DFT results

At the SevenNet-l3i5+D3(BJ) (machine-learned potential) level, a sheet of B2 F8 Mg1 (C2/m) (N = 2 layers) shows a cleavage energy Ecl of 0.16 J/m^2.
At the r²SCAN+D3(BJ) level, a sheet of Mo1 Re1 S4 (Pmmn) (N = 2 layers) shows a cleavage energy Ecl of 0.50 J/m^2.
According to r²SCAN+D3(BJ), a sheet of ordered ZrS0.5SeTe0.5 (Cm) (N = 2 layers) has a cleavage energy Ecl of 0.35 J/m^2.
At the r²SCAN+D3(BJ) level, a sheet of In1 S1 Sb1 Se2 (P3m1) (N = 2 layers) shows a cleavage energy Ecl of 0.36 J/m^2.